Simulation summary

TiV2C2 (R-3m) by DFT (r2SCAN) -> reflectance at 450 nm 55 %, reflectance at 550 nm 52 %, reflectance at 633 nm 54 %, reflectance at 650 nm 55 %
tetragonal Y2CuAu3Al4 (P-4m2) by DFT (r2SCAN) -> reflectance at 450 nm 46 %, reflectance at 550 nm 43 %, reflectance at 633 nm 61 %, reflectance at 650 nm 63 %
orthorhombic Ti2TaB (Cmcm) by DFT (r2SCAN) -> reflectance at 450 nm 49 %, reflectance at 550 nm 56 %, reflectance at 633 nm 57 %, reflectance at 650 nm 57 %
tetragonal Y2Pt2In (P4/mbm) by DFT (r2SCAN) -> reflectance at 450 nm 49 %, reflectance at 550 nm 52 %, reflectance at 633 nm 52 %, reflectance at 650 nm 51 %
monoclinic Ca2GaSbP (P2_1/m) by r2SCAN+rVV10 -> reflectance at 450 nm 36 %, reflectance at 550 nm 34 %, reflectance at 633 nm 35 %, reflectance at 650 nm 35 %
B33 ZrNi by DFT (r2SCAN) -> reflectance at 450 nm 50 %, reflectance at 550 nm 54 %, reflectance at 633 nm 55 %, reflectance at 650 nm 55 %
monoclinic TlCePdSe3 (P2_1/m) by r2SCAN+rVV10 -> reflectance at 450 nm 29 %, reflectance at 550 nm 31 %, reflectance at 633 nm 32 %, reflectance at 650 nm 32 %
rhombohedral Ni3AgSi6 (R-3m) by DFT (r2SCAN) -> reflectance at 450 nm 46 %, reflectance at 550 nm 50 %, reflectance at 633 nm 49 %, reflectance at 650 nm 49 %
tetragonal La2Zn4GaGe3 (P-4m2) by DFT (r2SCAN) -> reflectance at 450 nm 57 %, reflectance at 550 nm 56 %, reflectance at 633 nm 56 %, reflectance at 650 nm 57 %
monoclinic Ba6PSe2Br3 (C2/m) by r2SCAN+rVV10 -> reflectance at 450 nm 12 %, reflectance at 550 nm 11 %, reflectance at 633 nm 5 %, reflectance at 650 nm 4 %